Formula	Space group	Theory	Volume [Å3/atom]
CaNp₂Cl₈	C2/m	r2SCAN+rVV10	26.4